First-principles data

crystal & space group & method & remark & result \\
\hline
Cd2TeSe & P-4m2 & HSE06+D3 & - & cell volume 122.0 Å³; number of formula units Z 1; volume per atom 30.50 Å³ \\
SrCa3CdO5 & Immm & DFT-r2SCAN & - & cell volume 1200 Å³; number of atoms in the cell 80 \\
zinc-blende ZnSe & - & DFT (LDA) & - & cell volume (Z = 4) 171.9 Å³ \\
Hf3SnC & Pm-3m & LAK & - & cell volume (5 atoms) 93.54 Å³ \\
PdAg3Cu2Sn2 & Pm & DFT-PBEsol & - & cell volume (8 atoms) 130.7 Å³ \\
SnSiTe2 & Pm & r²SCAN+rVV10 & - & cell volume 118.0 Å³; number of formula units Z 1 \\
Ti5Si & Cmmm & DFT-r2SCAN & - & cell volume 193.4 Å³; number of formula units Z 2; volume per atom 16.12 Å³ \\
FrAuI3 & I4/mmm & r²SCAN+rVV10 & - & cell volume 819.8 Å³; number of formula units Z 4 \\
RbMnWBr6 & Pmma & r²SCAN+U+rVV10 & - & cell volume (18 atoms) 611.3 Å³ \\
strontium trisulfide (SrS3) & P-42_1m & WC & - & cell volume (Z = 2) 170.6 Å³ \\
ScGaAl8N10 & Cm & DFT-PBEsol & doubtful: it relaxed to a cell whose proportions differ from the given one's by over 8% & cell volume (40 atoms) 436.6 Å³ \\
PbMgSSe & P4/mmm & SevenNet-l3i5 (machine-learned potential) & - & cell volume 98.48 Å³; number of formula units Z 1 \\
ruthenium(IV) oxide (RuO2) & Pbcn & DFT-r2SCAN & - & cell volume 124.1 Å³; number of formula units Z 4; volume per atom 10.34 Å³ \\
InAlPSb & Pmm2 & SCAN+rVV10 & - & cell volume (8 atoms) 213.7 Å³ \\
Fe2PtPd & Pmmm & DFT (LDA) & - & cell volume 51.61 Å³; number of atoms in the cell 4 \\
ScYAl2N4 & P2/m & DFT-r2SCAN & - & cell volume (Z = 1) 85.18 Å³ \\
NaInSb2 & P2_1 & r²SCAN+rVV10 & - & cell volume (8 atoms) 258.8 Å³; volume per atom 32.35 Å³ \\
CrZr4NbN6 & P-3m1 & DFT-PBEsol & - & cell volume (Z = 1) 131.0 Å³; volume per atom 10.91 Å³ \\
ZrP2Se & Pm & r²SCAN+rVV10 & - & cell volume 83.64 Å³; number of formula units Z 1; volume per atom 20.91 Å³ \\
TiMoSi4 & F222 & DFT-PBE & - & cell volume 332.9 Å³; number of formula units Z 4 \\
TiFeCo2 & Fm-3m & MACE-MPA-0 (machine-learned potential) & - & cell volume (Z = 4) 196.5 Å³ \\
Ta4Pt5Si3 & Pm & DFT-PBE & - & cell volume 189.7 Å³; number of atoms in the cell 12 \\
LiBa2GaP2Se & I-4m2 & DFT-r2SCAN & - & cell volume (14 atoms) 337.7 Å³ \\
GeSi3 & R-3m & GFN1-xTB (tight binding) & - & cell volume (hexagonal axes) 540.9 Å³; number of atoms in the cell 24 \\